SiGe$_{2}$P$_{4}$ [P2$_{1}$/m] by r²SCAN => average distance from the P site to its 3 nearest neighbors 2.306 Å